Within BEEF-vdW, LaCo2Ga (space group P63/mmc) (remark: another spin order may be lower) is found to have a magnetic moment of 1.00 μB/formula unit.
Within r²SCAN, O7SiV2 (space group Pa-3) is found to have a magnetic moment of 0.00 μB/formula unit.
Within r²SCAN, ClF4KRb2SeZr (space group Imm2) is found to have a magnetic moment of 0.00 μB/formula unit.
Within r²SCAN, AuCuMnZn (space group F-43m) is found to have a magnetic moment of 4.2 μB/formula unit.
Within r²SCAN, CaGaPd (space group Pnma) is found to have a magnetic moment of 0.00 μB/formula unit.
Co6CuFe5Pt2 (space group P4mm) was studied in PBE (remark: another spin order may be lower), where its magnetic moment equals 24.72 μB/formula unit.
Within r2SCAN+rVV10, CaSiP2 (space group Fdd2) is found to have a magnetic moment of 0.00 μB/formula unit.
Cu3O4Ti (space group P2/m) was studied in r²SCAN (remark: other calculations of this phase find no net moment), where its magnetic moment equals 1.00 μB/formula unit.